First-principles data

When Cl1 Li1 O2 [P42/ncm] is calculated with r2SCAN+rVV10, the E above hull is 251 meV per atom, the cohesive energy per atom is 3.00 eV per atom and the D_calc is 2.26 g cm⁻³.

We ran HSE06 on Ni on Ga's site in wurtzite GaN [P63mc] and found that its emission linewidth at 300 K for hole capture by the -1 charge state is 0.47 eV.

When electron carriers in F3 O1 V1 [P21/c] is calculated with HSE06 + SOC (remark: The electrons are so heavy that they may hop rather than move in bands, which the calculation assumes), the thermopower S with 1e+18 carriers/cm³ at 900 K is -852 μV K⁻¹, the thermopower S with 1e+19 carriers/cm³ at 900 K is -653 μV K⁻¹, the thermopower S with 1e+20 carriers/cm³ at 900 K is -455 μV K⁻¹ and the thermopower S with 1e+21 carriers/cm³ at 900 K is -254 μV K⁻¹.

We ran r2SCAN+rVV10 on Cmcm Hf3AlN(001) grown on Pnma SrZrO3(001) and found that its shortest film–substrate distance is 2.00 Å and its dipole-induced potential shift at the interface is 1.47 eV.